[WC] BaBeTe2 [R-3m]: unit cell volume (hexagonal axes) = 350.8 Å³, number of formula units Z = 3, volume per atom = 29.24 Å³